crystal; symmetry; case; functional; remark; result
interfacial P occupying an Ge-or-Si site in the CoSi2(001)/Si0.5Ge0.5(001) contact; -; 1.62×10¹⁴ cm⁻²; DFT (r2SCAN); "the contact is strongly strained; an idealized interface; this method failed its lab check"; "total energy with the impurity replacing Si in the first atomic layer of CoSi2 minus that with it at the main interface site 0.00 eV; dopant energy on the Si lattice site in the second CoSi2 atomic layer from the interface, relative to the primary interface site 0.47 eV; ΔE (substituting for Co in bulk CoSi2, relative to the main interface site) 0.62 eV; ΔE (substituting for Si in bulk CoSi2, relative to the main interface site) 0.60 eV"
rhombohedral GaO2Sn; R-3m; -; DFT-PBEsol; -; "min. optical phonon freq. at Γ (imag. as negative) 54.49 cm⁻¹; phonon-limited basal-plane resistivity at 300 K 5.177 μΩ cm; ρc (phonon-limited, 300 K) 57.95 μΩ cm; dimensionless electron–phonon coupling λel-ph 0.340; electronic MFP λe (T = 300 K) 23.84 nm"
rhombohedral INPa; R-3m; -; r2SCAN+rVV10; -; "ΔE_hull 0.0 meV/atom; crystal binding energy relative to isolated atoms 6.13 eV/atom; theoretical density 8.46 g/cm³; energy of formation including the spin-orbit interaction -1.771 eV/atom"
Hg3PClI2; Pm; -; DFT-PBEsol; -; min. optical phonon freq. at Γ (imag. as negative) 23.90 cm⁻¹